When Ti₃Te₅ (P-1) is calculated with r²SCAN+rVV10, the maximum ρλ over the transport axes is 87.7 ×10⁻¹⁶ Ω m² and the degree of spin polarization of the current is 18 %. When LaHfNi₁₀ (Pmmm) is calculated with r²SCAN, the maximum ρλ over the transport axes is 20.6 ×10⁻¹⁶ Ω m² and the degree of spin polarization of the current is 11 %. We ran r²SCAN on InGa₂Ge (R-3m) and found that its maximum ρλ over the transport axes is 8.97 ×10⁻¹⁶ Ω m². When Y₈CuSe₄S₃ (R-3m) is calculated with r²SCAN, the maximum ρλ over the transport axes is 26.4 ×10⁻¹⁶ Ω m².